Computed values

HgIn2Se4 in I-4 was studied in B3LYP, where its unit-cell volume equals 444.2 Å³ and its number of atoms in the cell equals 14. tetragonal BaMn2Bi2 in I4/mmm was studied in r2SCAN, where its cell volume V equals 300.0 Å³ and its number of atoms in the cell equals 10. Within PBEsol, tetragonal FeCo2Ge in P4/mmm is found to have a conventional cell volume of 45.31 Å³ and a number of atoms in the cell of 4. defect chalcopyrite ZnGa2Te4 in I-4 was studied in HSE06, where its volume of the conventional unit cell equals 433.6 Å³ and its number of atoms in the cell equals 14. Within HSE06, tetragonal CuCdHgAlSe4 in I-4 is found to have a unit cell volume of 403.9 Å³ and a number of atoms in the cell of 16. monoclinic Cu2CdSnS2Se2 in C2 was studied in HSE06, where its volume of the conventional unit cell (Z = 2) equals 370.0 Å³. rhombohedral ZnPbSSe in R3m was studied in PET-OMAD-S (machine-learned potential), where its volume of the conventional unit cell (hexagonal axes, 12 atoms) equals 258.8 Å³. Within r2SCAN+rVV10, monoclinic Ba4Pu2HfO10 in P21/c is found to have a unit cell volume (34 atoms) of 566.1 Å³. Mn3Ni in P4/mmm was studied in r2SCAN, where its cell volume (Z = 2) equals 108.2 Å³ and its volume per atom equals 13.53 Å³. Within r2SCAN, tetragonal LaGeSi in I-4m2 is found to have a unit cell volume of 275.6 Å³ and a number of atoms in the cell of 12. Within r2SCANh, monoclinic NaNb3O5F6 in C2/c is found to have a volume of the conventional unit cell (60 atoms) of 910.2 Å³. orthorhombic Mg2La3YO8 in Amm2 was studied in LDA, where its conventional cell volume equals 352.7 Å³ and its number of formula units Z equals 2.